First-principles data

Within DFT (PBEsol), the (100) surface of CsRb2MgBr5 (Immm) (10.5 Å film) is found to have a surface electron affinity χ of 1.84 eV. Within DFT (r2SCAN), Yb$_{5}$Pt$_{3}$ (No. 193) is found to have an Yb 5d partial density of states at the Fermi level per eV per Yb atom of 0.18, an Yb 4f partial density of states at the Fermi level per eV per Yb atom of 1.28 and a Pt 5d partial density of states at the Fermi level per eV per Pt atom of 0.10. Within r²SCAN+U, SrVSi$_{2}$O$_{6}$ (No. 15) is found to have an average on-site force constant of Sr of 131 N/m, an average on-site force constant of V of 228 N/m, an average on-site force constant of Si of 722 N/m and an average on-site force constant of O of 316 N/m. Within QSGW, HgCl (No. 139) (at the r2SCAN+rVV10 geometry) is found to have a calculated direct band gap of 5.02 eV. cubic perovskite CsYbCl3 (Pm-3m) was studied in DFT (r2SCAN), where its lowest zone-centre optic mode frequency (negative when imaginary) equals 44.25 cm⁻¹. S vacancy in BaLaAuSeS2 (Cmcm) was studied in DD-RSH-CAM (remark: further charges may be stable), where its (+2/0) thermodynamic transition level above the valence band edge equals 1.11 eV and its (+2/0) thermodynamic transition level below the conduction band edge equals 1.61 eV. Within DFT (r2SCAN), Sr$_{3}$Pd$_{2}$O$_{5}$ (No. 71) is found to have an ε$_{2}$^inter(0.5 eV) of 0.14, an ε$_{2}$^inter(0.75 eV) of 0.22, an ε$_{2}$^inter(1 eV) of 0.14, an ε$_{2}$^inter(1.25 eV) of 0.12, an ε$_{2}$^inter(1.5 eV) of 0.46 and an ε$_{2}$^inter(2 eV) of 2.6. monoclinic Cu$_{2}$SiS$_{3}$ (absolute temperature 300 K) was studied in DFT (r2SCAN), where its percentage ratio of third-order to harmonic forces under classical thermal sampling equals 21, its 4ph percentage of the scattering rate of heat-carrying modes equals 12 and its off-diagonal contribution to lattice thermal conductivity in percent equals 3. Within SevenNet-l3i5 (machine-learned potential), Y$_{3}$Co$_{2}$Ga (No. 123) ((001)-plane biaxial strain: -2.25%, cell clamped out of plane) is found to have a lowest zone-centre optic mode frequency (negative when imaginary) of 33.50 cm⁻¹. Within r²SCAN+rVV10, Hf replacing vanadium (site 1 of 2) in CaZrV$_{2}$O$_{8}$ (No. 119) (1 out of 6) (remark: doubtful: it includes the strain energy of another functional's geometry) is found to have a ΔE$_{sub}$ of 1.28 eV. Li replacing Sr in Sr$_{4}$SbAsO (No. 107) (Wyckoff position 4b at (0, 0.5, 0.16)) was studied in DD-RSH-CAM (remark: further charges may be stable), where its (0/−1) thermodynamic transition level above the valence band edge equals 0.05 eV and its (0/−1) thermodynamic transition level below the conduction band edge equals 1.91 eV. Ba2GaTaO6 (Fm-3m) was studied in DFT (r2SCAN), where its G-modulus equals 92.8 GPa, its Young's modulus (Y) equals 236 GPa, its Poisson ratio (ν) equals 0.27, its crystal density equals 7.88 g/cm^3, its bulk modulus under hydrostatic loading equals 172 GPa and its A^U equals 0.58. Within r²SCAN+SOC, LaP$_{7}$ (No. 14) (remark: The undoped crystal's own electrons and holes change the coefficient by 10 μV/K or more up to 10¹⁹ per cm³ at 900 K, and the second set's often at heavier doping and lower temperature too. Those values hang on the gap, and on giving electrons and holes the same relaxation time. r2SCAN usually makes a gap too narrow. HSE06 gives these bands a gap of 1.43 eV) is found to have an undoped thermopower S at 600 K with relaxation time inversely proportional to the DOS of -744 μV K⁻¹ and an undoped thermopower S at 900 K with relaxation time inversely proportional to the DOS of -526 μV K⁻¹. NpSi2 (C2/c) (+4.5% biaxial strain in the (001) plane) was studied in DFT (PBEsol) (remark: doubtful: the result may have an error that comes from the set-up or the analysis), where its maximum local spin moment equals 3.461 μB. Within DFT (r2SCAN), Ni$_{14}$CuZn (No. 38) is found to have a g(E$_{F}$) of 1.05 per eV per atom. Within hybrid DFT (HSE06), Dy2Sn2O7 (Fd-3m) is found to have a lattice thermal conductivity along the most conductive direction at room temperature from the Boltzmann transport equation with HSE06 of 2.33 W m⁻¹ K⁻¹. Within r²SCAN with HSE06 band edges, Cl replacing O in Na$_{2}$PdP$_{2}$O$_{7}$ (No. 15) (Wyck. 8f, x/a = 0.19, y/b = 0.48, z/c = 0.39) (remark: further charges may be stable) is found to have a (+1/0) thermodynamic transition level above the valence band edge of 2.16 eV and a (+1/0) thermodynamic transition level below the conduction band edge of 1.54 eV. Within r²SCAN+rVV10, CuSn$_{2}$As$_{3}$ (No. 9) (absolute temperature 600 K) is found to have a wavenumber below which vibrational modes carry 50% of the heat current of 36 cm⁻¹ and a wavenumber below which vibrational modes carry 90% of the heat current of 82 cm⁻¹. Within DFT (r2SCAN), BiKCs₂F₆ (Fm3̄m) is found to have a calculated energy gap of 5.44 eV. Mg5Au4Al4 (I4/m) was studied in DFT (r2SCAN), where its density of states at the Fermi level with spin-orbit coupling equals 0.30 per eV per atom. LiUO$_{2}$(BO$_{3}$) (No. 14) was studied in DFT (r2SCAN) (remark: without LO-TO splitting), where its highest Γ-point phonon frequency equals 1400 cm⁻¹. Hf$_{2}$MnZn (No. 123) was studied in DFT (r2SCAN), where its NN Hf–Mn separation equals 2.72 Å and its NN Hf–Zn separation equals 2.86 Å. MgTi$_{2}$B$_{6}$ (No. 191) was studied in hybrid DFT (HSE06), where its elastic constant C$_{33}$ equals 442.1 GPa, its elastic constant C$_{44}$ equals 202.6 GPa, its Poisson's ratio from the Hill-averaged bulk and shear moduli equals 0.123, its longitudinal sound speed in the polycrystalline material equals 11.71 km s⁻¹, its shear sound speed (polycrystalline) equals 7.673 km s⁻¹ and its Debye temperature Θ$_{D}$ from the average sound velocity equals 1218 K. In the lab, As2Se3 (phase not stated) shows a formation enthalpy of -102.6 kJ/mol. Within r²SCAN+rVV10, As$_{2}$Se$_{3}$ (No. 12) is found to have an enthalpy of formation of -0.12 eV per atom. Sn$_{5}$PTe$_{4}$ (No. 44) was studied in r²SCAN+rVV10, where its occupied Te 5s band centre relative to E$_{F}$ equals -11.41 eV, its 5p orbital population per Te atom (occupied states) equals 4.3 and its occupied Te 5p band centre relative to E$_{F}$ equals -2.98 eV. Within DFT (r2SCAN), Hf$_{3}$FeZn$_{2}$ (No. 65) is found to have an unscreened plasma frequency of 2.76 eV, a √⟨v_F²⟩ of 3.05 ×10⁵ m/s, a ρ$_{0λ}$ product of 21.5 ×10⁻¹⁶ Ω m², a lowest free-carrier plasma energy of 2.33 eV, a maximum plasma frequency of 3.02 eV and a ρ × λ (best axis) of 19.2 ×10⁻¹⁶ Ω m². Cu$_{2}$TiAs$_{2}$ (No. 164) was studied in HSE12s, where its lowest zone-centre optic mode frequency (negative when imaginary) equals 107.3 cm⁻¹. Within WC, Sc$_{3}$P$_{2}$ (No. 62) (remark: doubtful: it includes the strain energy of another functional's geometry) is found to have an enthalpy of formation of -1.38 eV per atom. Within DFT (r2SCAN), Sc3Pd4 (R-3) is found to have a Sc-site V$_{zz}$ of -1.44 ×10²¹ V/m², a η$_{Q}$(Sc) of 0.41, a size of the Sc NMR quadrupolar coupling C$_{Q}$ of 7.66 MHz and a highest NQR transition frequency for Sc of 1.61 MHz. Fe$_{2}$IrPt$_{5}$ (No. 55) was studied in DFT (r2SCAN), where its Fe 3d partial density of states at the Fermi level per eV per Fe atom equals 0.35, its Ir 5d partial density of states at the Fermi level per eV per Ir atom equals 0.90 and its Pt 5d partial density of states at the Fermi level per eV per Pt atom equals 0.61. Within r²SCAN shifted to the HSE06 gap, Cu2MnGeTe2S2 (Fmm2) is found to have a calculated onset–gap separation (E$_{onset}$ − E$_{gap}$) of 0.24 eV, a direct absorption onset at α = 10 μm⁻¹ of 1.59 eV, an optical absorption coefficient for vertical transitions at a wavelength of 589 nm of 20 per μm and a maximum theoretical PV efficiency for a 0.5-micrometer-thick absorber (direct absorption only) of 25.9 %. BaRuO$_{4}$Br (No. 12) was studied in DFT (r2SCAN), where its electron effective mass m$_{e}$* along the b direction equals 10 m0.